According to DFT-r2SCAN, cubic Ti3SnH in Pm-3m has a highest spin moment in any atom-centred sphere of 0.26 Bohr magnetons. At the DFT-r2SCAN level, orthorhombic Y2RuNiZn in Imm2 (remark: without LO-TO splitting) shows a highest Γ-point phonon frequency of 198 cm^-1.